Calculated properties

compound, symmetry, functional, width of the energy window where the principal components of Re ε differ in sign [eV], CIELAB chroma, L* colour parameter, color coordinate a*, CIE b*, smallest eigenvalue of the plasma frequency tensor [eV]
Sc2Pt4GaGe, "P4/mmm, no. 123", r2SCAN, 0.00, 3, 81, -1, 3, 3.28
dysprosium antimonide, "Fm-3m, no. 225", r2SCAN, 0.00, 1, 68, 0.00, 1, 2.35
HfTa3Si2, "Fmm2, no. 42", r2SCAN, 0.00, 1, 76, 1, 1, 2.91
Ti5Ge2Sb2, "Cmce, no. 64", r2SCAN, 0.00, 2, 71, 0.00, -2, 1.59